{"formula": "Mg2Ga2S5", "sg": "P-3m1", "xc": "r2SCAN+rVV10", "DOS effective mass md* of the conduction band [m₀]": 0.26, "Nc at 300 K [cm⁻³]": 3.3e+18, "splitting between the lowest and second-lowest conduction bands [eV]": 0.28, "hole mass [m₀]": 2.1, "density of states effective mass of holes [m₀]": 4.5, "NV (300 K) [cm⁻³]": 2.4e+20}
{"formula": "low-temperature 4H-strontium manganese trioxide", "xc": "r2SCAN+U", "DOS effective mass md* of the conduction band [m₀]": 5.2, "Nc at 300 K [cm⁻³]": 3e+20, "spacing of the two lowest conduction bands in the spin channel of the CBM [eV]": 0.00, "hole mass [m₀]": 2.1, "density of states effective mass of holes [m₀]": 2.0, "NV (300 K) [cm⁻³]": 6.8e+19}
{"formula": "Gd2TeS2", "sg": "P-3m1", "xc": "r2SCAN+rVV10", "DOS effective mass md* of the conduction band [m₀]": 2.0, "Nc at 300 K [cm⁻³]": 7.2e+19, "spacing of the two lowest conduction bands in the spin channel of the CBM [eV]": 0.04, "hole mass [m₀]": 0.55, "density of states effective mass of holes [m₀]": 0.50, "NV (300 K) [cm⁻³]": 9e+18}
{"formula": "K3BeCl5", "sg": "I4/mcm", "xc": "r2SCAN+rVV10", "DOS effective mass md* of the conduction band [m₀]": 0.42, "Nc at 300 K [cm⁻³]": 6.9e+18, "splitting between the lowest and second-lowest conduction bands [eV]": 1.47, "hole mass [m₀]": 2.8, "density of states effective mass of holes [m₀]": 2.7, "NV (300 K) [cm⁻³]": 1.1e+20}
{"formula": "Na2GeSiS4", "sg": "Pmn21", "xc": "r2SCAN meta-GGA", "DOS effective mass md* of the conduction band [m₀]": 0.82, "Nc at 300 K [cm⁻³]": 1.9e+19, "splitting between the lowest and second-lowest conduction bands [eV]": 0.00, "hole mass [m₀]": 0.67, "density of states effective mass of holes [m₀]": 2.9, "NV (300 K) [cm⁻³]": 1.3e+20}
{"formula": "C10H9AgF3N3O3S", "sg": "P-1", "xc": "r2SCAN+rVV10", "DOS effective mass md* of the conduction band [m₀]": 4.7, "Nc at 300 K [cm⁻³]": 2.5e+20, "splitting between the lowest and second-lowest conduction bands [eV]": 0.38, "density of states effective mass of holes [m₀]": 20, "NV (300 K) [cm⁻³]": 2.3e+21, "valence-band separation Ev1 − Ev2 [eV]": 0.00}
{"formula": "Ca3TeO6", "sg": "R-3", "xc": "r2SCAN meta-GGA", "DOS effective mass md* of the conduction band [m₀]": 0.61, "Nc at 300 K [cm⁻³]": 1.2e+19, "splitting between the lowest and second-lowest conduction bands [eV]": 0.81, "hole mass [m₀]": 4.2, "density of states effective mass of holes [m₀]": 9.2, "NV (300 K) [cm⁻³]": 7e+20}
{"formula": "Ba2CaPbSe4", "sg": "P2/m", "xc": "r2SCAN+rVV10", "DOS effective mass md* of the conduction band [m₀]": 0.71, "Nc at 300 K [cm⁻³]": 1.5e+19, "splitting between the lowest and second-lowest conduction bands [eV]": 0.02, "hole mass [m₀]": 0.82, "density of states effective mass of holes [m₀]": 1.0, "NV (300 K) [cm⁻³]": 2.5e+19}
{"formula": "alpha-terbium metaborate", "xc": "r2SCAN meta-GGA", "DOS effective mass md* of the conduction band [m₀]": 6.1, "Nc at 300 K [cm⁻³]": 3.8e+20, "splitting between the lowest and second-lowest conduction bands [eV]": 0.25, "hole mass [m₀]": 2.2, "density of states effective mass of holes [m₀]": 3.5, "NV (300 K) [cm⁻³]": 1.6e+20}
{"formula": "usovite (Ba2CaMgAl2F14)", "xc": "r2SCAN meta-GGA", "DOS effective mass md* of the conduction band [m₀]": 0.52, "Nc at 300 K [cm⁻³]": 9.5e+18, "splitting between the lowest and second-lowest conduction bands [eV]": 0.63, "hole mass [m₀]": 11, "density of states effective mass of holes [m₀]": 11, "NV (300 K) [cm⁻³]": 9.6e+20}
{"formula": "ZnV3O(PO4)3", "sg": "P21", "xc": "r2SCAN+U", "DOS effective mass md* of the conduction band [m₀]": 5.9, "Nc at 300 K [cm⁻³]": 3.6e+20, "spacing of the two lowest conduction bands in the spin channel of the CBM [eV]": 0.32, "opposite-spin CB edge relative to the overall CB minimum [eV]": 1.22, "hole mass [m₀]": 14, "density of states effective mass of holes [m₀]": 7.6}
{"formula": "Ba2HgTeO6", "sg": "C2/m", "xc": "r2SCAN meta-GGA", "DOS effective mass md* of the conduction band [m₀]": 0.56, "Nc at 300 K [cm⁻³]": 1e+19, "splitting between the lowest and second-lowest conduction bands [eV]": 3.72, "hole mass [m₀]": 1.3, "density of states effective mass of holes [m₀]": 2.1, "NV (300 K) [cm⁻³]": 7.6e+19}
{"formula": "Rb4Nd3SmSe8", "sg": "R-3m", "xc": "r2SCAN+rVV10", "DOS effective mass md* of the conduction band [m₀]": 1.1, "Nc at 300 K [cm⁻³]": 2.9e+19, "splitting between the lowest and second-lowest conduction bands [eV]": 0.01, "hole mass [m₀]": 0.74, "density of states effective mass of holes [m₀]": 1.5, "NV (300 K) [cm⁻³]": 4.4e+19}
{"formula": "Cs3Sr2UO6", "sg": "C2/m", "xc": "r2SCAN+U", "DOS effective mass md* of the conduction band [m₀]": 1.3, "Nc at 300 K [cm⁻³]": 3.8e+19, "spacing of the two lowest conduction bands in the spin channel of the CBM [eV]": 0.51, "opposite-spin CB edge relative to the overall CB minimum [eV]": 0.01, "density of states effective mass of holes [m₀]": 23, "NV (300 K) [cm⁻³]": 2.7e+21}
{"formula": "CaVTeO6", "sg": "P-31c", "xc": "r2SCAN meta-GGA", "DOS effective mass md* of the conduction band [m₀]": 9.1, "Nc at 300 K [cm⁻³]": 6.9e+20, "spacing of the two lowest conduction bands in the spin channel of the CBM [eV]": 0.00, "hole mass [m₀]": 16, "density of states effective mass of holes [m₀]": 11, "NV (300 K) [cm⁻³]": 9.2e+20}
{"formula": "CsRbAsH", "sg": "Cm", "xc": "r2SCAN+rVV10", "DOS effective mass md* of the conduction band [m₀]": 0.32, "Nc at 300 K [cm⁻³]": 4.5e+18, "splitting between the lowest and second-lowest conduction bands [eV]": 0.70, "hole mass [m₀]": 1.2, "density of states effective mass of holes [m₀]": 2.7, "NV (300 K) [cm⁻³]": 1.1e+20}
{"formula": "CaGaIO6", "sg": "P-31c", "xc": "r2SCAN meta-GGA", "DOS effective mass md* of the conduction band [m₀]": 0.59, "Nc at 300 K [cm⁻³]": 1.1e+19, "splitting between the lowest and second-lowest conduction bands [eV]": 0.51, "hole mass [m₀]": 7.5, "density of states effective mass of holes [m₀]": 11, "NV (300 K) [cm⁻³]": 9.6e+20}
{"formula": "RbBaCuCl4", "sg": "P2_1/m", "xc": "r2SCAN+rVV10", "DOS effective mass md* of the conduction band [m₀]": 0.46, "Nc at 300 K [cm⁻³]": 7.8e+18, "splitting between the lowest and second-lowest conduction bands [eV]": 0.78, "hole mass [m₀]": 5.2, "density of states effective mass of holes [m₀]": 8.3, "NV (300 K) [cm⁻³]": 6e+20}
{"formula": "Li2LaPrO2Se2", "sg": "P4mm", "xc": "r2SCAN meta-GGA", "DOS effective mass md* of the conduction band [m₀]": 0.63, "Nc at 300 K [cm⁻³]": 1.2e+19, "splitting between the lowest and second-lowest conduction bands [eV]": 0.44, "hole mass [m₀]": 0.89, "density of states effective mass of holes [m₀]": 2.7, "NV (300 K) [cm⁻³]": 1.1e+20}
{"formula": "Mg2Ga2Se3S2", "sg": "P-3m1", "xc": "r2SCAN+rVV10", "DOS effective mass md* of the conduction band [m₀]": 0.19, "Nc at 300 K [cm⁻³]": 2.1e+18, "splitting between the lowest and second-lowest conduction bands [eV]": 0.50, "hole mass [m₀]": 1.4, "density of states effective mass of holes [m₀]": 3.0, "NV (300 K) [cm⁻³]": 1.3e+20}
{"formula": "NaTiVS4", "sg": "Cm", "xc": "r2SCAN meta-GGA", "DOS effective mass md* of the conduction band [m₀]": 1.2, "Nc at 300 K [cm⁻³]": 3.4e+19, "spacing of the two lowest conduction bands in the spin channel of the CBM [eV]": 0.11, "hole mass [m₀]": 1.3, "density of states effective mass of holes [m₀]": 4.8, "NV (300 K) [cm⁻³]": 2.6e+20}
{"formula": "Cs3NbPo4", "sg": "I-43m", "xc": "r2SCAN+rVV10", "DOS effective mass md* of the conduction band [m₀]": 1.5, "Nc at 300 K [cm⁻³]": 4.6e+19, "splitting between the lowest and second-lowest conduction bands [eV]": 0.00, "hole mass [m₀]": 1.1, "density of states effective mass of holes [m₀]": 2.2, "NV (300 K) [cm⁻³]": 7.9e+19}
{"formula": "NaMg2NpO6", "sg": "R3", "xc": "r2SCAN meta-GGA", "DOS effective mass md* of the conduction band [m₀]": 45, "Nc at 300 K [cm⁻³]": 7.6e+21, "splitting between the lowest and second-lowest conduction bands [eV]": 0.84, "hole mass [m₀]": 3.8, "density of states effective mass of holes [m₀]": 14, "NV (300 K) [cm⁻³]": 1.3e+21}
{"formula": "Rb4CuSi2O7", "sg": "P-1", "xc": "r2SCAN meta-GGA", "DOS effective mass md* of the conduction band [m₀]": 19, "Nc at 300 K [cm⁻³]": 2.1e+21, "spacing of the two lowest conduction bands in the spin channel of the CBM [eV]": 1.28, "density of states effective mass of holes [m₀]": 19, "NV (300 K) [cm⁻³]": 2e+21, "energy separation to the next valence band of the same spin [eV]": 0.82}
{"formula": "cubic perovskite barium lithium hydride", "xc": "r2SCAN meta-GGA", "DOS effective mass md* of the conduction band [m₀]": 0.88, "Nc at 300 K [cm⁻³]": 2.1e+19, "splitting between the lowest and second-lowest conduction bands [eV]": 2.13, "hole mass [m₀]": 0.42, "density of states effective mass of holes [m₀]": 0.89, "NV (300 K) [cm⁻³]": 2.1e+19}
{"formula": "C21H14ClFO2", "sg": "P-1", "xc": "r2SCAN+rVV10", "DOS effective mass md* of the conduction band [m₀]": 7.6, "Nc at 300 K [cm⁻³]": 5.3e+20, "splitting between the lowest and second-lowest conduction bands [eV]": 0.04, "hole mass [m₀]": 5.6, "density of states effective mass of holes [m₀]": 5.1, "NV (300 K) [cm⁻³]": 2.9e+20}
{"formula": "Ba3IrO6", "sg": "Fm-3m", "xc": "r2SCAN meta-GGA", "DOS effective mass md* of the conduction band [m₀]": 1.3, "Nc at 300 K [cm⁻³]": 3.9e+19, "spacing of the two lowest conduction bands in the spin channel of the CBM [eV]": 0.45, "hole mass [m₀]": 2.9, "density of states effective mass of holes [m₀]": 3.5, "NV (300 K) [cm⁻³]": 1.6e+20}
{"formula": "C4H6S4", "sg": "P2_1/c", "xc": "r2SCAN+rVV10", "DOS effective mass md* of the conduction band [m₀]": 2.6, "Nc at 300 K [cm⁻³]": 1.1e+20, "splitting between the lowest and second-lowest conduction bands [eV]": 0.00, "hole mass [m₀]": 3.0, "density of states effective mass of holes [m₀]": 4.6, "NV (300 K) [cm⁻³]": 2.5e+20}
{"formula": "Na3PdIn2O6", "sg": "C2/m", "xc": "r2SCAN meta-GGA", "DOS effective mass md* of the conduction band [m₀]": 5.2, "Nc at 300 K [cm⁻³]": 3e+20, "spacing of the two lowest conduction bands in the spin channel of the CBM [eV]": 0.34, "hole mass [m₀]": 8.3, "density of states effective mass of holes [m₀]": 6.4, "NV (300 K) [cm⁻³]": 4.1e+20}
{"formula": "TlIn2WF8", "sg": "C2/m", "xc": "r2SCAN+U", "DOS effective mass md* of the conduction band [m₀]": 2.2, "Nc at 300 K [cm⁻³]": 8.3e+19, "spacing of the two lowest conduction bands in the spin channel of the CBM [eV]": 1.02, "hole mass [m₀]": 1.3, "density of states effective mass of holes [m₀]": 3.7, "NV (300 K) [cm⁻³]": 1.8e+20}
{"formula": "PbPuF6", "sg": "R-3m", "xc": "r2SCAN meta-GGA", "DOS effective mass md* of the conduction band [m₀]": 12, "Nc at 300 K [cm⁻³]": 1e+21, "spacing of the two lowest conduction bands in the spin channel of the CBM [eV]": 0.46, "opposite-spin CB edge relative to the overall CB minimum [eV]": 0.99, "hole mass [m₀]": 2.3, "density of states effective mass of holes [m₀]": 1.3}
{"formula": "CsC3ON3", "sg": "P2_1/c", "xc": "r2SCAN meta-GGA", "DOS effective mass md* of the conduction band [m₀]": 16, "Nc at 300 K [cm⁻³]": 1.6e+21, "splitting between the lowest and second-lowest conduction bands [eV]": 0.00, "hole mass [m₀]": 9.5, "density of states effective mass of holes [m₀]": 12, "NV (300 K) [cm⁻³]": 1.1e+21}